C6H8N2O4 (P21/c); r²SCAN+rVV10; average net Bader charge per C atom 0.09 e; average net Bader charge per H atom 0.09 e; average net Bader charge per O atom -0.50 e; average net Bader charge per N atom 0.37 e